compound, space group, case, functional, remark, result
SnHfS2Te2, "P3m1, #156", uniaxially strained by +2% along [11-20], r2SCAN+D3(BJ), without LO-TO splitting, highest phonon wavenumber at q = 0 (without LO–TO splitting) 296 cm-1
RbIO4, I41/a, F on O's site, r2SCAN with HSE06 band edges, -, "PL FWHM (300 K, hole capture, initial charge 0) 0.71 eV"
Pb2RuCaO6, "R3, #146", "R3-type order, 43% pairs of dissimilar atoms", MACE-MPA-0 (machine-learned potential), -, formation energy from the elements -1.55 eV atom⁻¹
PbFeO(BO3), Pnma, -, rVV10, -, compression modulus 80 GPa
MgGe2Bi2, "Pm, #6", -, "PET-MAD, harmonic, on a structure that the potential relaxed and DFT didn't", -, "minimum optical mode frequency at Γ from a machine-learning force field (MLFF, imaginary modes negative) -15 cm-1; highest zone-centre mode wavenumber from an ML force field neglecting LO/TO splitting 320 cm-1; lowest cell-doubling zone-boundary phonon frequency (MLIP, imaginary modes shown as negative) -15 cm-1; imaginary soft-mode frequency from an ML potential (most negative value, 0 if none) -15 cm-1; phonon ω_max (MLIP) 336 cm-1"
Y3Cu2Ge4, C2/m, -, r²SCAN, -, R at λ = 450 nm 43 %; R at λ = 550 nm 48 %; R at λ = 633 nm 51 %; R at λ = 650 nm 50 %
Au2Ba, "P6/mmm, #191", constrained to the BaCu2 lattice, HSE, -, lowest zone-centre optic mode frequency (negative when imaginary) -28.85 cm-1
Tc2WTi, "Fm-3m, #225", -, r²SCAN, -, shear modulus 141 GPa; elastic modulus (E) 361 GPa
AgAcLiGe2, "I-4m2, #119", -, r²SCAN, -, main component Vzz of the EFG tensor at Li -0.07 ×10²¹ V/m²; Li quadrupolar asymmetry parameter ηQ 0.00; magnitude of e²qQ/h at the Li site 0.066 MHz; max. NQR freq. (Li) 0.033 MHz; main component Vzz of the EFG tensor at Ac 13.7 ×10²¹ V/m²; Ac quadrupolar asymmetry parameter ηQ 0.00
SrGaAlTe4, P4/nbm, -, r²SCAN, without LO-TO splitting, highest phonon wavenumber at q = 0 (without LO–TO splitting) 340 cm-1
C9H8BrNO2, "P-1, #2", -, r2SCAN+rVV10, -, band gap pressure coefficient -148 meV/GPa; calculated dE_g/d ln V 1.91 eV; calculated rate of change of the minimum vertical gap with the natural logarithm of volume 2.01 eV; inverse volume compressibility 12.9 GPa
AlGa4Mg2Ba, "R-3m, #166", -, r²SCAN, elastically unstable, C11 56.4 GPa; C12 52.6 GPa; C13 20.0 GPa; C33 88.8 GPa; C44 29.0 GPa; C14 -19.1 GPa
TlNa2Cl3, "Immm, #71", -, GGA-PBEsol, -, formation energy from the elements -1.53 eV atom⁻¹
Nb3Cu on amorphous SiO2, -, -, r²SCAN, a learned potential made the glass, "Φm,eff 4.052 eV; work function of the separated electrode 3.967 eV"
Ir2VTa5, "P-4m2, #115", -, r²SCAN, -, V/N 16.4 Å3/atom
OsNa3O5, "P3_121, #152", -, r²SCAN, -, energy above the convex hull 0.0 meV/atom; cohesive energy 4.39 eV atom⁻¹; density 4.80 g/cm3; formation energy with SOC -1.556 eV atom⁻¹
CaLi2Cs2I6, "C2/m, #12", -, r2SCAN+rVV10, -, formation energy from the elements -1.60 eV atom⁻¹
As4Te3S3, "Cm, #8", "+2.4% biaxial strain parallel to (001), zero out-of-plane strain", rev-vdW-DF2, -, electron effective mass m* 0.22 mₑ
ZnGaCu, "P4/nmm, #129", -, GGA-PBEsol, -, compression modulus 94 GPa
In2Ga3AlAs6, C2, C2 order with 36% unlike pairs, PET-OMat-S (machine-learned potential), -, formation energy from the elements -0.31 eV atom⁻¹
Ca3NiPd8, R-3m, -, r²SCAN, -, C11 185 GPa; C12 83.5 GPa; C13 71.0 GPa; C33 203 GPa; C44 37.4 GPa; C14 6.7 GPa
BiNaSe2, "R-3m, #166", (10-14) facet, r2SCAN+rVV10, -, surface ionization potential 5.03 eV
AlCuYCa, "F-43m, #216", constrained to the CaYCuGa lattice, PET-OMat-S (machine-learned potential), without LO-TO splitting, highest phonon wavenumber at q = 0 (without LO–TO splitting) 251 cm-1
amorphous Si33.33O66.67 (at.%), -, "Au-on-Si substitution, site-to-site average", HSE, this method failed its lab check; a learned potential made the glass; HSE06 spreads holes too much in silica, trap level Et − Ev (0/−1) 2.29 eV; trap depth Ec − Et (0/−1) 5.20 eV; trap level Et − Ev (−1/−2) 5.67 eV; trap depth Ec − Et (−1/−2) 1.83 eV
Sr2Cu(OH)6, P21/c, -, r2SCAN+U, -, largest local spin moment inside an integration sphere 0.71 Bohr magnetons; mean spin-splitting energy over the uppermost 1 eV of the occupied bands 0.019 eV; average spin splitting in the lowest 1 eV of unoccupied states 0.002 eV
Ti2AlN (0001) (P6_3/mmc)/indium disilicate (010) (C2/m) interface, -, -, r2SCAN+rVV10, this method failed a lab check: work of separation, separation work 3.06 J m⁻²
SnCuMg2, "P2_1/m, #11", -, r²SCAN, -, real part ε1 of the complex permittivity for 633 nm light -2.9; imaginary relative permittivity (2nk) at 633 nm 26
AuBa, "P6_3/mmc, #194", -, GGA-PBEsol, doubtful, resistivity–mean free path product in the basal plane 28.79 10⁻¹⁶ Ω m²
Ag5PO4Se, "P4/nmm, #129", F-on-Se substitution, DD-RSH-CAM, -, trap level Et − Ev (+1/0) 0.77 eV; trap depth Ec − Et (+1/0) 1.08 eV; trap level Et − Ev (0/−1) 1.03 eV; trap depth Ec − Et (0/−1) 0.82 eV
amorphous Ge31Se44Te25, -, -, r2SCAN with HSE06's shift, "a learned potential made the glass; this method failed a lab check: Tauc gap, between like materials", calculated Tauc optical gap 1.059 eV
BiSbS, P3m1, -, r2SCAN+rVV10, -, formation energy from the elements -0.21 eV atom⁻¹
ZnAt2, "C2/c, #15", -, PET-MAD-S 1.6+D3(BJ) (machine-learned potential), -, V/N 39.2 Å3/atom